Calculated properties

Calculations on BiInSn₂S₅ (space group Cmc2₁, No. 36) with r2SCAN+rVV10 yield a ΔE_hull of 62 meV/atom, a cohesive energy of 3.57 eV per atom, a theoretical density of 5.34 g/cc and a DFT+SOC formation energy of -0.474 eV per atom.
With r2SCAN+U, we obtain for Li₆FeV₃(PO₄)₆ (space group P1, No. 1) a ΔE_hull of 25 meV/atom and a theoretical density of 3.06 g/cc.
With DFT-r2SCAN, we obtain for BaNb₄O₁₁ (space group P6₃22, No. 182) a ΔE_hull of 22 meV/atom, a cohesive energy of 6.69 eV per atom and a theoretical density of 5.25 g/cc.
Calculations on Ni2FeSbO6 (space group R3) with r2SCAN+U yield a ΔE_hull of 21 meV/atom, a theoretical density of 6.20 g/cc and a DFT+SOC formation energy of -1.509 eV per atom.